DFT results

double perovskite Ba2InTaO6 / r2SCANh / unit-cell volume: 568.8 Å³ / number of atoms in the cell: 40 / volume per atom: 14.22 Å³
Cs9Fe2Se7 (P213, #198) / r2SCAN+rVV10 / cell volume (72 atoms): 2770 Å³
SnGe2SSe5 (Cm, #8) / rev-vdW-DF2 / unit cell volume (Z = 2): 425.8 Å³ / volume per atom: 23.66 Å³
ordered Cd0.125Hg0.375Zn0.5Se (P3m1, #156) / HSE06 / conventional cell volume: 418.9 Å³ / number of atoms in the cell: 16
Cs8K2Cu2O4TeS (I4/mmm) / r2SCAN / cell volume: 1259 Å³ / number of formula units Z: 2
Sc3MoB7 (Cmcm) / r2SCAN / volume of the conventional unit cell (44 atoms): 457.6 Å³ / volume per atom: 10.40 Å³
CuCrTiS4 (P2/m, #10) / r2SCAN / cell volume: 235.9 Å³ / number of formula units Z: 2
Rb2VF5 (Cmcm, #63) / PBE+U / unit cell volume: 619.2 Å³ / number of atoms in the cell: 32 / volume per atom: 19.35 Å³
B2 YbZn (Pm-3m, #221) / r2SCAN / cell volume V: 44.54 Å³ / number of formula units Z: 1
NiSi (Pmmn, #59) / PET-OMat-S (machine-learned potential) / cell volume: 46.26 Å³ / number of atoms in the cell: 4
Cs2Te (Pnma) / r2SCAN+rVV10 / volume of the unit cell (12 atoms): 582.2 Å³
Zr5VAu2 (P-4m2, #115) / r2SCAN (remark: not the ground state) / volume of the unit cell: 160.5 Å³ / number of atoms in the cell: 8
MgTiSn4 (I4/mcm, #140) / r2SCAN / unit cell volume: 573.4 Å³ / number of atoms in the cell: 24
TiNbGe2Si2 (C2) / optB88-vdW / unit-cell volume: 190.0 Å³ / number of atoms in the cell: 12
KTl2AgH4 (Imm2, #44) / HSE06 / unit cell volume: 316.0 Å³ / number of atoms in the cell: 16 / volume per atom: 19.75 Å³
Ni2VGa (Fm-3m, #225) / r2SCAN / cell volume (16 atoms): 189.3 Å³
GeIn2Te4 (R-3m, #166) / r2SCAN+rVV10 / cell volume (hexagonal axes): 631.6 Å³ / number of formula units Z: 3 / volume per atom: 30.07 Å³
LaY2Mg6 (P6/mmm, #191) / r2SCAN / volume of the conventional unit cell: 243.8 Å³ / number of formula units Z: 1
ZrWSi (P-62m, #189) / r2SCAN / cell volume V: 150.8 Å³ / number of atoms in the cell: 9
Zr4AlGe (I422, #97) / PET-OMAD-S (machine-learned potential) / cell volume V: 237.6 Å³ / number of atoms in the cell: 12
AuSn (Fddd) / WC / unit cell volume: 711.1 Å³ / number of atoms in the cell: 32
V3Cr5 (P4/mmm, #123) / MACE-MPA-0 (machine-learned potential) / cell volume V: 98.68 Å³ / number of formula units Z: 1
fcc Ag / SCC-DFTB (tight binding) / conventional cell volume (4 atoms): 77.03 Å³ / volume per atom: 19.26 Å³
Sr2PbS3 (Immm) / HSE06 / cell volume V (12 atoms): 326.6 Å³